* Ca2Al2Hf2O9 [Pbcn], Li on Ca's site: r2SCAN with HSE06 band edges (remark: further charges may be stable) unpaired electron number in the q = 0 state 1, unpaired electron number in the q = -1 state 0.00